Calculated properties

With r²SCAN, we obtain for the Ca-Ni-Zn-Al compound Ca3Ni9Zn4Al2 (Cmmm) an E_f of -0.33 eV/atom.

With PBEsol, we obtain for calcite-type ScBO3 a crystal density of 3.454 g/cm³, an average nearest-neighbour interatomic distance of 1.531 Å, an a-axis length of 4.765 Å, a unit-cell parameter c of 15.22 Å and a ⟨d_NN⟩ (Sc site, 6-fold coordination) of 2.121 Å. When it is measured, the density is 3.45 g/cm³ (calcite type) and a = 4.75, c = 15.27 Å (calcite type).

Calculations on the calcium strontium sulfide Ca3SrS (Pm-3m) with PET-OMAD-S (machine-learned potential) yield a VRH shear modulus G of 12.29 GPa, an E_Hill of 31.39 GPa, an elastic modulus C11 of 37.13 GPa, an elastic modulus C12 of 16.69 GPa and an elastic modulus C44 of 13.90 GPa.

With r²SCAN+rVV10, we obtain for Cs3PuO4(OH)2·3H2O (C2/c) an E_f of -1.65 eV/atom.